Simulation summary

According to DFT (r2SCAN), orthorhombic SnWO₄ (temperature: 300) has a lattice thermal conductivity κL in the c direction at 300 K from the phonon BTE with the r2SCAN functional of 1.80 W/(m K). At the DFT (r2SCAN) level, CrHf₃Se₆ in R-3, #148 shows a largest local spin moment inside an integration sphere of 3.73 μ_B. According to DFT (r2SCAN), AuPb3 in I-42m has a gold 5d density of states at the Fermi energy per eV per gold atom of 0.083, a lead 6s density of states at the Fermi energy per eV per lead atom of 0.056 and a lead 6p density of states at the Fermi energy per eV per lead atom of 0.47. According to r²SCAN with HSE06 band edges, a vacancy on the aluminum sublattice (VAl) in GaAl₂As₃ in Cc, #9 (on the 4a site, fractional coordinates 0.5, 0.08, 0.5) (remark: further charges may be stable) has a no-phonon line energy for hole trapping by the defect in charge state 0 of 1.14 eV, a Franck-Condon shift dFC for capture of a hole by a center of charge 0 of 0.40 eV, a ⟨ħω⟩ (h⁺ capture, initial q = 0) of 22 meV, a HR factor S, lower limit (h⁺ capture, charge state 0) of 18.0, a classical barrier for nonradiative hole capture in charge state 0 of 0.34 eV and a peak photon energy emitted if hole capture by the 0 charge state is radiative of 0.74 eV.